W3Se2S4 (space group Cmcm) | r2SCAN+rVV10 | magnetic moment: 0.00 μB per formula unit
NdVO3 (space group Pm-3m, No. 221) | DFT-r2SCAN (remark: doubtful; another spin order may be lower) | magnetic moment: 5.0 μB per formula unit
Rb2La2ZnTe5 (space group Cmcm, No. 63) | r2SCAN+rVV10 | magnetic moment: 0.00 μB per formula unit
Cr2MoO6 (space group P42/mnm) | r2SCAN+U | magnetic moment: 0.00 μB per formula unit
Sc3MgNi2B4 (space group Pmmm, No. 47) | DFT-PBE | magnetic moment: 0.00 μB per formula unit
BaGeO3 (space group P-1, No. 2) | r2SCAN+rVV10 | magnetic moment: 0.00 μB per formula unit
Rb3W2Cl9 (space group R3m, No. 160) | DFT-PBE | magnetic moment: 0.00 μB per formula unit
Ba2CoNiSb2 (space group P-6m2) | DFT-HSE06 (remark: another spin order may be lower) | magnetic moment: 2.13 μB per formula unit
MgBe3 (space group Pm-3m, No. 221) | DFT-PBEsol | magnetic moment: 0.00 μB per formula unit
Ag5BiMnO6 (space group P-31c, No. 163) | DFT-r2SCAN | magnetic moment: 0.00 μB per formula unit
CsH (space group Pm-3m, No. 221) | r2SCAN+rVV10 | magnetic moment: 0.00 μB per formula unit
Co3N (space group P6_322, No. 182) | DFT-r2SCAN | magnetic moment: 0.00 μB per formula unit
MnHg3Se4 (space group P-43m, No. 215) | r2SCAN+rVV10 (remark: other calculations of this phase find no net moment) | magnetic moment: 4.99 μB per formula unit
Mn2VS4 (space group C2/m) | r2SCAN+rVV10 (remark: the magnetic order is undecided) | magnetic moment: 3.21 μB per formula unit
Cu3PtO6 (space group R3, No. 146) | DFT-r2SCAN | magnetic moment: 0.00 μB per formula unit
CaNiMoO6 (space group P-1, No. 2) | r2SCAN+U (remark: the magnetic order is undecided) | magnetic moment: 1.00 μB per formula unit
Co4Ga3Ge (space group P4/mmm, No. 123) | DFT-r2SCAN | magnetic moment: 1.6 μB per formula unit
V3S5Se (space group P3m1) | optB86b-vdW+SOC (remark: another spin order may be lower) | magnetic moment: 2.34 μB per formula unit
BaSrYFeO6 (space group F-43m, No. 216) | DFT-PBEsol (remark: another spin order may be lower) | magnetic moment: 3.0 μB per formula unit
Co3Fe (space group C2/m) | WC | magnetic moment: 7.16 μB per formula unit
KTmHgS3 (space group Cmcm, No. 63) | r2SCAN+rVV10 (remark: 4f moments left out) | magnetic moment: 0.00 μB per formula unit
Co5Ni6Pt (space group Cmmm, No. 65) | DFT-r2SCAN | magnetic moment: 14.29 μB per formula unit
CdGeFe4O8 (space group F-43m, No. 216) | DFT (LDA) (remark: another spin order may be lower) | magnetic moment: 16.86 μB per formula unit
RbCuZrS3 (space group Cmcm, No. 63) | r2SCANh | magnetic moment: 0.00 μB per formula unit
Rb2BeSiO4 (space group Cmc2_1, No. 36) | DFT-r2SCAN | magnetic moment: 0.00 μB per formula unit
Mg3CdSe4 (space group P-43m, No. 215) | r2SCAN+rVV10 | magnetic moment: 0.00 μB per formula unit
Nb5Ru4B (space group Cmcm, No. 63) | DFT-r2SCAN | magnetic moment: 0.00 μB per formula unit
Fe2Ni2Pd2Pt (space group C2/m, No. 12) | DFT-r2SCAN | magnetic moment: 8.93 μB per formula unit
Sr2ZnSb2 (space group P-6m2, No. 187) | r2SCAN+rVV10 | magnetic moment: 0.00 μB per formula unit
Yb5Si3C (space group P63/mcm) | DFT-r2SCAN (remark: the magnetic order is undecided) | magnetic moment: 0.00 μB per formula unit
Mn2O(PO4) (space group C2/c, No. 15) | r2SCAN+U | magnetic moment: 0.00 μB per formula unit
MnCr2B4 (space group Immm, No. 71) | DFT-PBEsol (remark: other calculations of this phase find no net moment) | magnetic moment: 1.27 μB per formula unit